## Ti(0001)–In₂O₃(01−12) (corundum structure) interface
r2SCAN+rVV10 results
remark: the interface didn't stay intact; this method failed its lab check
interfacial work of separation: 4.56 J/m²
work of adhesion W_ad (at most 2γ_metal): 4.56 J/m²
contact angle: 27 deg

## Tl(0001) on Mo2N(001) (anti-anatase structure)
r2SCAN+rVV10 results
interfacial work of separation: 1.68 J/m²
work of adhesion W_ad (at most 2γ_metal): 0.938 J/m²
contact angle: 0 deg
equilibrium interfacial distance d_0: 2.44 Å

## Sr₂GeSe₄(100) deposited on t-HfO₂(001)
r2SCAN+rVV10 results
interfacial work of separation: 0.56 J/m²
shortest distance across the interface: 2.45 Å
interface dipole Δ: -1.50 eV

## GeSe(100) deposited on CsH(111)
r2SCAN+rVV10 results
interfacial work of separation: 0.21 J/m²
shortest distance across the interface: 3.89 Å
interface dipole Δ: 1.69 eV

## Fm-3m VH2(111) on Pnma MoGe2(100)
r2SCAN+rVV10 results
interfacial work of separation: 1.88 J/m²
shortest distance across the interface: 1.89 Å
contact potential across the interface: -0.34 eV

## I-42d CuInSe2(110) on Fm-3m PbTe(110)
r2SCAN+rVV10 results
interfacial work of separation: 0.486 J/m²
shortest distance across the interface: 2.87 Å
interface dipole Δ: 0.887 eV

## R-3m BaNiF6(11-20) on P63/mmc WSe2(0001)
r2SCAN+rVV10 results
interfacial work of separation: 0.380 J/m²
shortest distance across the interface: 2.83 Å
interface dipole Δ: 2.04 eV

## cubic CdSe(110) deposited on CuInS₂(110)
r2SCAN+rVV10 results
interfacial work of separation: 0.50 J/m²
shortest distance across the interface: 2.62 Å
interface dipole Δ: -0.14 eV

## Pnma NiSi(111) on I4/mmm ZrH2(101)
r2SCAN+rVV10 results
interfacial work of separation: 2.86 J/m²
shortest distance across the interface: 1.63 Å
contact potential across the interface: 0.716 eV

## Cu(111)–ThO₂(110) (fluorite structure) interface
r2SCAN+rVV10 results
remark: this method failed a lab check: a work of adhesion's change between two substrates
interfacial work of separation: 0.950 J/m²
work of adhesion W_ad (at most 2γ_metal): 0.952 J/m²
contact angle: 119 deg

## Pnma YCrO3(001) on F-43m GaP(110)
r2SCAN+rVV10 results
interfacial work of separation: 1.58 J/m²
shortest distance across the interface: 1.97 Å
interface dipole Δ: -1.14 eV

## Pb(111) deposited on YInO₃(11-20)
r2SCAN+rVV10 results
remark: this method failed a lab check: work of separation
interfacial work of separation: 0.798 J/m²

## t-HfO₂(001) deposited on Ba₃SiO₅(001)
r2SCAN+rVV10 results
interfacial work of separation: 1.37 J/m²
shortest distance across the interface: 1.93 Å
interface dipole Δ: 3.67 eV

## AlInAs₂(100) [zincblende (110)] deposited on YScO₃(001)
r2SCAN+rVV10 results
interfacial work of separation: 1.94 J/m²
shortest distance across the interface: 1.79 Å
interface dipole Δ: 1.45 eV

## MgF₂(100) deposited on PrN(100)
r2SCAN+rVV10 results
interfacial work of separation: 0.40 J/m²
shortest distance across the interface: 2.68 Å
interface dipole Δ: 0.09 eV

## Na₂S₅(110) deposited on InGaAs₂(112) [zincblende (110)]
r2SCAN+rVV10 results
interfacial work of separation: 0.42 J/m²
shortest distance across the interface: 2.65 Å
interface dipole Δ: -1.26 eV